compound  space group  case  method  remark  calculated band-gap energy [eV]
SnBrI3  P21  -  rVV10  -  1.35
Ti8NiCd3  P4/mmm  -  HISS  -  0.00
orthorhombic CsLiCu2Br4  I222  -  DD-RSH-CAM  doubtful: the differences between the cells may be largely numerical noise or rounding  5.87
MgBe2SeS2  Cc  -1.2% uniaxial strain along [001]  PBE0-1/3+SOC  -  4.87